Computed values

crystal	space group	system	method	result
orthorhombic ordered In0.25Al0.75Sb	Pmm2	-	r²SCAN	calculated band gap 1.2 eV
PdP2	C2/c	C on P's site, in the growth that favours it most	r2SCAN with HSE06 band edges	formation energy with Fermi level at valence band top (charge 0) 3.06 eV; formation energy with Fermi level at valence band top (charge -1) 3.08 eV
tetragonal PdIrTi2	P4/mmm	-	r²SCAN	quadrupole coupling size (Pd) 40.6 MHz; highest NQR line (Pd) 12.2 MHz
monoclinic PaBa3Na2S6	C2/m	-	r2SCAN+rVV10 shifted to the HSE06 gap	calculated onset above band gap 0.36 eV; onset of direct absorption at 10 per μm 4.39 eV; direct absorption at 589 nm 0.66 per μm; efficiency of an ideal solar cell 0.5 μm thick by direct absorption 13.8 %